Calculated properties

| Crystal | Symmetry | Theory | Result |
|---|---|---|---|
| CoPtS2Br2 | R-3m | r²SCAN+rVV10 | cell volume V (hexagonal axes) 387.7 Å³; number of atoms in the cell 18 |
| ScInS3 | R3c | PBEsol | cell volume V (hexagonal axes, 30 atoms) 639.7 Å³ |
| AgGaSnO2 | P-3 | r²SCAN+rVV10 | cell volume V 882.0 Å³; number of formula units Z 12 |
| Fe2CoPdNi4 | P4/mmm | SevenNet-0 (machine-learned potential) | cell volume V 92.92 Å³; number of formula units Z 1 |